DFT results

We ran r2SCAN+U shifted to the HSE06 gap on rhombohedral yttrium chromite (R-3c, #167) and found that its real part of the refractive index at 589 nm with the electric field perpendicular to c is 2.18 and its refractive index n_c at 589 nm is 2.10.
When trigonal CsMnFeCl6 (P312, #149) is calculated with r2SCAN+U+rVV10, the energy above the ground-state hull is 43 meV atom⁻¹ and the density is 2.76 g/cm3.
When Co (10-10)/1L arsenene is calculated with r2SCAN+rVV10 (remark: the sheet didn't stay whole), the work per unit area to rigidly separate the interface is 1.918 J m⁻², the vertical distance between the monolayer and the surface is 1.913 Å, the WF of the contact is 4.800 eV and the vacuum level shift on adding the 2D layer is -0.399 eV.
When hexagonal Ba3SnN (P63/mmc, #194) is calculated with r2SCAN+rVV10, the spectral width of the hyperbolic regime is 0.06 eV and the ⟨ε_2^inter⟩ (800–2500 nm) is 5.2.
We ran r2SCAN on orthorhombic CuScZrSe4 (Imma, #74) and found that its K_0 is 72 GPa.
We ran r2SCAN with HSE06 band edges on Er_Zn in orthorhombic Mg2ZnSe2S (Cmc21, #36) (in the growth environment that most promotes this defect) (remark: further charges may be stable) and found that its ΔH_f (E_F = E_VBM + E_g/2) is 0.68 eV.
We ran r2SCAN on tetragonal Hf4Ir3Zn (I4/mmm, #139) and found that its ε″ (interband, 0.5 eV) is 56, its ε″ (interband, 0.75 eV) is 41, its ε″ (interband, 1 eV) is 28, its ε″ (interband, 1.25 eV) is 21, its ε″ (interband, 1.5 eV) is 29 and its ε″ (interband, 2 eV) is 17.
We ran r2SCAN on orthorhombic Mg3Pt2Cu (Cmmm, #65) and found that its mean atomic volume is 15 Å³ per atom.
We ran r2SCAN on tetragonal titanium trialuminide (I4/mmm, #139) and found that its shear elastic modulus is 96 GPa and its Young's modulus E is 226 GPa. Measurements on TiAl3 (tI8, I4/mmm) find a shear modulus of 93 GPa (polycrystal, average of single-crystal constants) and a Young's modulus of 215.7 GPa (polycrystal, average of single-crystal constants).
When orthorhombic ZnTeO4 (Pbcn, #60) is calculated with r2SCAN, the static relative permittivity is 14.
When a film of HfSiO4 (110) [I41/amd] on BaSnO3 (100) [Pm-3m] is calculated with r2SCAN+rVV10, the work per unit area to separate the interface into two free surfaces is 1.09 J m⁻², the minimum interfacial distance is 2.00 Å and the interface dipole is 1.63 eV.
When Y2Ru (I4/mcm) is calculated with r2SCAN, the ħω_p (intraband, unscreened) is 3.36 eV, the lowest principal unscreened plasma frequency is 3.17 eV, the lowest volume plasmon energy E_p is 11.59 eV, the solar absorptance α_s (opaque) is 43 %, the daylight transmission at 10 nm thickness is 22 % and the spectral width of the hyperbolic regime is 0.00 eV.
We ran HSE06 + spin-orbit coupling on negative charge carriers (e⁻) in monoclinic AgAuTeSe3 (P21/m, #11) and found that its Seebeck coefficient (1e+18 cm⁻³ doping, 900 K) is -15 μV K⁻¹, its Seebeck coefficient (1e+19 cm⁻³ doping, 900 K) is -160 μV K⁻¹, its Seebeck coefficient (1e+20 cm⁻³ doping, 900 K) is -210 μV K⁻¹ and its Seebeck coefficient (1e+21 cm⁻³ doping, 900 K) is -94 μV K⁻¹.
When tetragonal Ba2Y2O5 (P4/mmm, #123) is calculated with r2SCAN, the average volume of barium atoms by Bader partitioning is 25.2 Å³, the average volume of yttrium atoms by Bader partitioning is 13.7 Å³ and the average volume of oxygen atoms by Bader partitioning is 16.9 Å³.
We ran HISS on NaLi2Zr3Rh3Sn3 (Imm2) (at 12 GPa) (remark: without LO-TO splitting) and found that its highest optical phonon frequency at Γ is 446 cm-1.
We ran HSE06 on orthorhombic Ba2Cu3O6 (Fmmm, #69) and found that its max abs(m) in Cu atomic spheres is 0.41 μB.
We ran HSE06 on the (In_Ga + V_O) complex in β-gallium(III) oxide (C2/m, #12) and found that its E_b (Fermi level at the host's own trapped hole's level, energy released on pairing) is -0.04 eV, its E_b (Fermi level in the middle of the gap, energy released on pairing) is -0.04 eV, its E_b (Fermi level at the conduction band minimum, energy released on pairing) is 0.28 eV and its E_b (neutral defects, energy released on pairing) is 0.28 eV.
When AlB2-type tantalum diboride (at 600 kelvin) is calculated with r2SCAN (remark: metallic, and in good metals electrons carry most of the heat; by r2SCAN, their part is 62 W/(m K) at 300 K; the lattice part leaves out scattering by electrons, so may be too high), the lattice thermal conductivity is 19 W m⁻¹ K⁻¹, the lattice thermal conductivity κ_pure of isotopically pure material is 20 W m⁻¹ K⁻¹, the lattice thermal conductivity κ_L for 100 nm grains is 14 W m⁻¹ K⁻¹, the lattice thermal diffusivity (D_lat) is 4.6 mm²/s, the isochoric heat capacity Cv is 4.02 MJ/(m³ K) and the heat-capacity-weighted mean anharmonic linewidth relative to frequency (%) is 1.3.
We ran r2SCAN0 on monoclinic C10H12N2 (Cc, #9) (under 1.5 GPa) and found that its calculated band-gap energy is 4.6 eV.
When tetragonal CuMg2GaS4 (I-42m, #121) is calculated with r2SCAN, the κ_lat along the a axis at 300 K from the phonon Boltzmann equation in r2SCAN is 6.85 W m⁻¹ K⁻¹, the κ_ph(300 K) parallel to b from the Peierls–Boltzmann equation at the r²SCAN level is 6.85 W m⁻¹ K⁻¹, the c-axis κ_lat at 300 K from first-principles Boltzmann transport (r²SCAN) is 5.88 W m⁻¹ K⁻¹, the Λ_50 at 300 K (phonon BTE, r2SCAN) is 109.5 nm, the Tr(κ_L)/3 of the isotopically pure material at 300 K (BTE, r2SCAN functional) is 6.60 W m⁻¹ K⁻¹ and the τ_4ph⁻¹/τ_tot⁻¹ for heat-carrying modes (r2SCAN-BTE, T = 300 K) is 13.2 %.
We ran r2SCAN on rhombohedral silver bismuth sulfide (R-3m, #166) and found that its shear elastic modulus is 18.3 GPa, its Young's modulus E is 50.3 GPa, its Poisson's coefficient ν is 0.38, its density is 7.11 g/cm3, its inverse volume compressibility is 66.8 GPa and its universal elastic anisotropy index is 0.66. When AgBiS2 (matildite, P-3m1) is measured, the density is 6.9 g/cm³.
When triclinic Ni7PdSi8 (P-1, #2) is calculated with r2SCAN, the formation enthalpy is -0.5 eV per atom.
We ran r2SCAN on monoclinic La3Ru2Cu4 (C2/m, #12) and found that its average volume of lanthanum atoms by Bader partitioning is 22.0 Å³, its average volume of ruthenium atoms by Bader partitioning is 24.3 Å³ and its average volume of copper atoms by Bader partitioning is 18.1 Å³.
When RbLaS2 (0001) [R-3m] on an Al2O3 (0001) [R-3c] substrate, fit 2 is calculated with r2SCAN+rVV10 with HSE06 band edges, the valence-band edge of the film above that of the substrate is 2.39 eV and the conduction-band edge of the film above that of the substrate is -2.38 eV.
We ran GW (G₀W₀@HSE06) on cubic aluminium vanadate (F-43m, #216) and found that its calculated smallest direct gap is 7.301 eV.
We ran PBEsol on HfCuGe (I4/mmm) and found that its average energy of a set of vacancies is 2.23 eV.
When orthorhombic TiTaPt2AlCu3 (Pmm2, #25) ((001)-plane biaxial strain: -1%) is calculated with EAM (force field) (remark: doubtful: it relaxed to a cell whose proportions differ from the given one's by over 8%), the mean atomic volume is 14 Å³ per atom.
When monoclinic Hf2IrGa3 (Cm, #8) is calculated with r2SCAN, the electronic DOS at the Fermi energy is 0.45 per eV per atom.
We ran r2SCAN on tetragonal Ba2ZnGe2O7 (P-421m, #113) (remark: signs depend on the cell's orientation) and found that its clamped-ion electro-optic coefficient r41 is 0.03 pm/V and its clamped-ion electro-optic coefficient r63 is 0.03 pm/V.
We ran r2SCAN shifted to the HSE06 gap on monoclinic ErPtF7 (P21/c, #14) and found that its zero-frequency electronic refractive index is 1.63, its clamped-ion dielectric permittivity ε(∞) is 2.65, its index of refraction at 589 nm is 1.65, its birefringence Δn at long wavelengths is 0.011, its optical anisotropy Δn (589 nm) is 0.012 and its ν_d is 48.
When monoclinic CsPrP4O12 (P21, #4) is calculated with r2SCAN, the average partial charge on cesium by Bader partitioning is 0.93 e, the average partial charge on praseodymium by Bader partitioning is 2.44 e, the average partial charge on phosphorus by Bader partitioning is 3.87 e and the average partial charge on oxygen by Bader partitioning is -1.57 e.
We ran r2SCAN+rVV10 on triclinic C26H16N8O2 (P-1, #2) and found that its K_0 is 14 GPa.